Simulation summary

K2SrF4 (space group I-42d); DFT (r2SCAN); ΔH_f -3.46 eV/atom
Ca2BiZnO5 (space group Cmc21); r²SCAN shifted to the HSE06 gap; calculated optical absorption onset relative to E_g 0.35 eV; optical absorption edge at 10 μm⁻¹ (direct transitions only) 1.28 eV; coefficient of direct absorption for 589 nm light 0.25 per μm; ideal solar conversion efficiency of a 0.5 micron thick PV cell without phonon-assisted absorption 16.8 %
BaAg2GeSe4 (space group I222), electrons; HSE06+SOC; max. power factor/τ (T = 300 K) 5.3 ×10¹⁰ W/(m K² s); max. power factor/τ (T = 600 K) 15 ×10¹⁰ W/(m K² s); max. power factor/τ (T = 900 K) 23 ×10¹⁰ W/(m K² s)
CaCo(SeO4)2 (space group R-3); r²SCAN+U; elastic stiffness constant C11 123 GPa; elastic stiffness constant C12 63.0 GPa; elastic stiffness constant C13 39.5 GPa; elastic stiffness constant C33 88.0 GPa; elastic stiffness constant C44 31.6 GPa; elastic stiffness constant C14 8.3 GPa
YGe(010) on a Mg4Nb2O9(0001) substrate; r²SCAN+rVV10 (remark: this method failed a lab check: work of separation); work of separation 1.44 J m-2
Sc2RhGa (space group P4/mmm); DFT (r2SCAN); imaginary part of the interband dielectric function at 0.5 eV 19; imaginary part of the interband dielectric function at 0.75 eV 16; imaginary part of the interband dielectric function at 1 eV 23; imaginary part of the interband dielectric function at 1.25 eV 39; imaginary part of the interband dielectric function at 1.5 eV 25; imaginary part of the interband dielectric function at 2 eV 17
FrSiH3 (space group Pnma); r²SCAN shifted to the HSE06 gap; refractive index n along [100] at λ = 589 nm 1.94; index of refraction along b at a wavelength of 589 nm 1.98; n_c(589 nm) 1.97
GaN (gallium mononitride), point defect C_N; r²SCAN, against HSE06's band edges; depth of the defect's deepest level from the nearer band edge 0.98 eV; C acceptor ionization energy 0.98 eV
Na3LiZr3Se8 (space group R-3m); DFT (r2SCAN); m* of holes parallel to the (001) plane 0.75 m₀; hole effective mass along c 2.3 m₀
Nd2Ni2Al (space group Immm), (001) surface, no spin; DFT (r2SCAN); E_surf 1.04 J m-2
Zr3Sn (space group Pm-3m); DFT (r2SCAN); absorption cross section per unit volume of a small sphere in water from 400 to 700 nm 16 μm²/μm³; absorption cross section per unit volume of a small sphere in water from 700 to 1350 nm 4.6 μm²/μm³
Ag12Zn3Ga (space group P4/mmm); DFT (r2SCAN); absorption cross section per unit volume of a small sphere in water from 400 to 700 nm 27 μm²/μm³; absorption cross section per unit volume of a small sphere in water from 700 to 1350 nm 1.2 μm²/μm³
Y3Zn2In9 (space group Immm); DFT (r2SCAN); Drude plasma energy ħΩ_p 3.63 eV; r.m.s. Fermi speed 6.51 ×10⁵ m/s; ρλ 26.3 ×10⁻¹⁶ Ω m²; minimum plasma frequency 3.28 eV; ħω_p (max) 3.93 eV; ρλ product along the best axis 22.0 ×10⁻¹⁶ Ω m²
monolayer InSe on HfTe2; r²SCAN+rVV10; unrelaxed work of separation W_sep 0.264 J m-2; equilibrium interlayer distance d_eq 3.317 Å; work function Φ of the contact 4.879 eV; shift of the vacuum level caused by the 2D overlayer 0.014 eV
Y3CoO6 (space group Cmc2_1); r²SCAN+U and HSE06; elastic stiffness constant C11 249 GPa; elastic stiffness constant C12 75.0 GPa; elastic stiffness constant C13 91.8 GPa; elastic stiffness constant C22 234 GPa; elastic stiffness constant C23 85.3 GPa; elastic stiffness constant C33 313 GPa
Fe3B7O14 (space group Cc), at 300 K; r²SCAN+U; frequency at 50% cumulative lattice thermal conductivity 77 cm-1; frequency at 90% cumulative lattice thermal conductivity 173 cm-1
Sc4Pt2Cu3 (space group P-3m1); DFT (r2SCAN); mean atoms-in-molecules (AIM) charge on Sc 1.56 e; mean atoms-in-molecules (AIM) charge on Pt -2.08 e; mean atoms-in-molecules (AIM) charge on Cu -0.70 e
CaTi2Rh3 (space group P4/mmm); DFT (r2SCAN); unscreened plasma energy of the conduction electrons 3.61 eV; lowest of the three principal unscreened plasma energies 3.19 eV; lowest plasmon excitation energy 10.82 eV; solar absorptance α_s (opaque) 46 %; visible light transmittance of a 10 nm film 27 %; bandwidth of hyperbolic dispersion 0.00 eV
zinc-blende beryllium monosulfide (space group F-43m), (110)-oriented surface; r²SCAN+rVV10; surface ionisation energy 6.74 eV
AgBiZnO4 (space group Imma); r²SCAN+SOC (remark: The undoped crystal's own electrons and holes change the coefficient by 10 μV/K or more up to 10²¹ per cm³ at 300 K, up to 10²¹ at 600 K and up to 10²¹ at 900 K, and the second set's often at heavier doping and lower temperature too. Those values, of which some even have their sign reversed, hang on the overlap, and on giving electrons and holes the same relaxation time. r2SCAN can close a real gap. HSE06 gives these bands a gap of 0.37 eV; The holes are so heavy that they may hop rather than move in bands, which the calculation assumes); ratio of electrical conductivity to relaxation time at room temperature without doping 6.0 ×10¹⁸ per Ω m s; ratio of electrical conductivity to relaxation time at 600 K without doping 11 ×10¹⁸ per Ω m s; ratio of electrical conductivity to relaxation time at 900 K without doping 17 ×10¹⁸ per Ω m s
Zn2MnPN4 (space group I-42m); r²SCAN shifted to the HSE06 gap; n(E ⊥ c) at 589 nm 1.79; n_c(589 nm) 2.72
MgNi2Ga3 (space group Cmcm); DFT (r2SCAN); Drude plasma energy ħΩ_p 5.29 eV; r.m.s. Fermi speed 6.31 ×10⁵ m/s; ρλ 12.3 ×10⁻¹⁶ Ω m²; minimum plasma frequency 4.12 eV; ħω_p (max) 6.19 eV; ρλ product along the best axis 9.44 ×10⁻¹⁶ Ω m²
γ-titanium monoaluminide, point defect Zr_Ti, 1 in 16; r²SCAN+SOC (remark: doubtful: it includes the strain energy of another functional's geometry); substitution energy E_sub 0.10 eV
InGa6P2As5 (space group Cm), neutral point defect As_Ga (site 1 of 6), 28-atom cell, from the pure elements; PBEsol+D3(BJ) (remark: doubtful: it includes the strain energy of another functional's geometry); E_f 2.08 eV
Hf3Ni2Ge3 (space group Cmcm); DFT (r2SCAN); volume 15.9 Å3/atom
HfB2(10-11) on a BaSi2O5(100) substrate; r²SCAN+rVV10 (remark: this method failed a lab check: work of separation); work of separation 0.51 J m-2
K2RbOBr (space group P4/mmm); DFT (LDA); ΔH_f -1.66 eV/atom
CaLa2IrO6 (space group P2_1/m); DFT (r2SCAN) (remark: the magnetic order is undecided); net magnetic moment μ 0.00 μB per atom
Ta2RhPt (space group Cmmm); DFT (r2SCAN); DOS(E_F) (with SOC) 0.63 per eV per atom; cohesive energy with SOC 6.96 eV/atom
amorphous Ge27S50Te23; r²SCAN+rVV10 (remark: a learned potential made the glass); volumetric mass density 3.512 g/cm3; Young's modulus of elasticity 15.6 GPa; mean coordination number 2.55; bond length (mean) 2.341 Å; energy of formation -0.191 eV/atom
TlCoBr4 (space group P-1); r²SCAN+U+rVV10; average volume of thallium atoms by Bader partitioning 25.9 Å3; average volume of cobalt atoms by Bader partitioning 14.5 Å3; average volume of bromine atoms by Bader partitioning 38.4 Å3
Pb2AuBr6 (space group P2_1/c); r²SCAN+rVV10; energy above the hull (EAH) 29 meV per atom; cohesion energy 2.83 eV/atom; ρ_calc 6.72 g/cm3; formation energy E_f calculated with spin–orbit coupling (SOC) -0.658 eV/atom